Computed values

Formula & Method & Conventional cell volume [Å³] & Number of formula units Z \\
\hline
rock-salt lanthanum arsenide & PBE & 237.5 & 4 \\